{"compound": "tetragonal Bi₂SnCu", "space_group": "I-42d", "method": "HSE06", "calculated E_g [eV]": 0.00}
{"compound": "orthorhombic Mo₆VTa₅", "space_group": "Immm", "method": "r2SCAN", "C11 [GPa]": 334, "C12 [GPa]": 163, "C13 [GPa]": 217, "C22 [GPa]": 391, "C23 [GPa]": 163, "C33 [GPa]": 337}
{"compound": "Te2SO7", "space_group": "Pmn21", "system": "self-trapped hole", "method": "r2SCAN+rVV10", "energy gain upon self-trapping [eV]": 0.50, "level energy relative to the VBM (E − E_VBM) [eV]": 1.96, "energy cost of the lattice distortion [eV]": 1.46}
{"compound": "beta-NaBH₄", "space_group": "P4₂/nmc", "system": "strontium incorporated on the sodium sublattice, atomic chemical potentials pinned by the products of host decomposition", "method": "r2SCAN with HSE06 band edges", "E_f(q = +1, E_F = E_VBM) [eV]": -3.54, "E_f(q = 0, E_F = E_VBM) [eV]": 2.92, "E_f(q = -1, E_F = E_VBM) [eV]": 10.02, "E_f(q = -2, E_F = E_VBM) [eV]": 18.34}
{"compound": "triclinic Ta₂Bi₄O₁₁", "space_group": "P-1", "method": "r2SCAN", "conduction-band effective mass along b [m₀]": 1.6, "conduction-band effective mass normal to the (001) plane [m₀]": 2.1, "electron mass parallel to the a-axis [m₀]": 21}
{"compound": "CaIr2Sn2", "space_group": "P4/nmm", "system": "(110) surface, 4.4 Å film", "method": "SCAN+rVV10", "remark": "doubtful: it includes the strain energy of another functional's geometry", "surface energy per unit area [J/m^2]": 1.07}
{"compound": "tetragonal Ga₂PtRuLa", "space_group": "P4/nmm", "method": "r2SCAN", "real part ε_1 of the complex permittivity for 633 nm light": -3.2, "absorptive part ε_2 of the complex permittivity for 633 nm light": 20}
{"compound": "monoclinic AuSrBaO₃", "space_group": "C2/m", "method": "HSE06", "max abs(m) in Au atomic spheres [μ_B]": 0.21}
{"compound": "tetragonal EuBa₃Br₄F₄", "space_group": "P4mm", "method": "r2SCAN+rVV10", "Bader partial charge averaged over Ba sites [e]": 1.63, "Bader partial charge averaged over Eu sites [e]": 1.64, "Bader partial charge averaged over Br sites [e]": -0.78, "Bader partial charge averaged over F sites [e]": -0.85}
{"compound": "triclinic C₁₄H₁₈Cl₂CrN₂", "space_group": "P-1", "method": "r2SCAN+rVV10", "electron m* at 14° relative to [1−11] [m₀]": 3.1, "effective electron mass at 25° to the ab-plane normal [m₀]": 3.8, "electron m* at 19° relative to [110] [m₀]": 5.7}
{"compound": "hexagonal Ga₂Rh₃Mg₃B", "space_group": "P-62m", "method": "r2SCAN", "real part ε_1 of the complex permittivity for 633 nm light": 2.0, "absorptive part ε_2 of the complex permittivity for 633 nm light": 20}
{"compound": "rhombohedral RhTe₆Br₃", "space_group": "R-3c", "system": "at a temperature of 300 K", "method": "r2SCAN+rVV10", "median v_g of heat-carrying phonons along the direction of lowest κ [km/s]": 0.94, "κ-weighted median phonon lifetime for transport along the least conductive direction [ps]": 20}
{"compound": "tetragonal ZrGeTe", "space_group": "P4/nmm", "method": "r2SCAN", "density of states at the Fermi level with spin-orbit coupling [per eV per atom]": 0.22}
{"compound": "cubic TiS₂", "method": "HSE06 + spin-orbit coupling", "intrinsic charge-carrier density (n_i, 600 K) [cm⁻³]": 3.6e+18, "intrinsic charge-carrier density (n_i, 900 K) [cm⁻³]": 1.6e+19}
{"compound": "Mg5ZnSn6Sb12", "space_group": "P1", "method": "r2SCAN", "E_f [eV/atom]": -0.20}
{"compound": "tetragonal OsCsO₄", "space_group": "I4₁/a", "system": "osmium-189 Mössbauer spectra", "method": "r2SCAN", "osmium isomer shift δ_IS (rel. to Ir-189 source) [mm/s]": -2.70}
{"compound": "orthorhombic Ba₂ZnSb₂(010)/bixbyite lutetium oxide (100) stack", "method": "r2SCAN+rVV10", "interface separation energy [J/m^2]": 1.34, "shortest nearest-neighbour distance across the interface [angstrom]": 2.34, "interfacial dipole shift [eV]": 1.07}
{"compound": "rhombohedral Ba₃YB₃O₉", "space_group": "R-3", "system": "CB electrons", "method": "r2SCAN + spin-orbit coupling", "maximum S²σ/τ at room temperature [×10¹⁰ W/(m K² s)]": 12, "maximum S²σ/τ at 600 K [×10¹⁰ W/(m K² s)]": 20, "maximum S²σ/τ at 900 K [×10¹⁰ W/(m K² s)]": 22}
{"compound": "hexagonal TiU₂", "space_group": "P6/mmm", "method": "r2SCAN", "net magnetic moment μ [μB/atom]": 0.00}
{"compound": "rhombohedral Al₂AsSb(010) slab", "space_group": "R-3m", "system": "t_film = 5.7 Å", "method": "optB88-vdW", "vacuum work function [eV]": 4.21}
{"compound": "FeSc(AsO4)2", "space_group": "I-4m2", "method": "r2SCAN+U", "principal EFG component V_zz at the Fe site [×10²¹ V/m²]": 2.01, "Fe-site field-gradient asymmetry parameter": 0.01, "principal EFG component V_zz at the Sc site [×10²¹ V/m²]": 2.83, "Sc-site field-gradient asymmetry parameter": 0.00, "magnitude of e²qQ/h at the Sc site [MHz]": 15.0, "highest ν_NQR(Sc) [MHz]": 3.22}
{"compound": "monoclinic Ag₂BaSiSe₂S₂", "space_group": "C2", "method": "r2SCAN+rVV10 shifted to the HSE06 gap", "calculated optical absorption onset relative to E_g [eV]": 1.32, "threshold energy for direct absorption of 10 per micrometer [eV]": 3.42, "direct absorption coefficient at 589 nm [per μm]": 0.12, "ideal solar cell efficiency for a 0.5 μm thick absorber with direct absorption only [%]": 5.9}
{"compound": "orthorhombic VCuKRbSe₄", "space_group": "F222", "method": "r2SCAN+rVV10", "net magnetic moment μ [μB/atom]": 0.00}
{"compound": "orthorhombic FeMoB₂", "space_group": "Pnma", "method": "SG4", "density of states within about 0.4 eV of the Fermi energy [states/eV per atom]": 0.551}
{"compound": "rhombohedral SrTl₂Te₂", "space_group": "R-3m", "method": "HSE06", "calculated lowest direct bandgap [eV]": 1.97, "calculated SOC-corrected band gap [eV]": 1.28, "calculated direct gap E_g,dir with spin-orbit coupling included [eV]": 1.41}
{"compound": "hexagonal Ru₇Co", "space_group": "P-6m2", "system": "at a temperature of 600 K", "method": "r2SCAN", "third-order force as a percentage of the second-order force for classical thermal displacements": 18, "4ph percentage of the scattering rate of heat-carrying modes": 26, "percentage of κ_lat carried by phonon coherences": 3}
{"compound": "tetragonal Sn₄PdRh", "space_group": "P4/mmm", "method": "r2SCAN", "reflectivity (450 nm) [%]": 55, "reflectivity (550 nm) [%]": 56, "reflectivity (633 nm) [%]": 57, "reflectivity (650 nm) [%]": 57}
{"compound": "cubic PtAl(110)/tetragonal AlGaAs₂(100) [zincblende (110)] stack", "method": "r2SCAN+rVV10 with HSE06 band edges", "remark": "this method failed a lab check: a barrier's change between two metals on one substrate", "electron barrier height [eV]": 0.98, "hole barrier height [eV]": 0.77}
{"compound": "triclinic C₁₇H₁₇ClN₂O₃", "space_group": "P-1", "method": "r2SCAN+rVV10", "E(VB) − E(VB−1) [eV]": 0.01}
{"compound": "monoclinic PtOsLa₄Br₂", "space_group": "P2/m", "method": "r2SCAN+rVV10", "cell volume per atom [Å^3/atom]": 29.7}
{"compound": "4H-GeC", "space_group": "P63mc", "system": "neutral Cu interstitial, 32-atom cell, Ge-rich", "method": "HSE06", "remark": "doubtful: it includes the strain energy of another functional's geometry", "energy of formation [eV]": 6.21}
{"compound": "Na2TlGaBr4", "space_group": "P2/m", "method": "r2SCAN+rVV10", "formation energy relative to the convex hull [meV per atom]": 84, "cohesive energy [eV/atom]": 2.93, "density [g/cm^3]": 4.52, "heat of formation with spin-orbit effects included [eV/atom]": -1.205}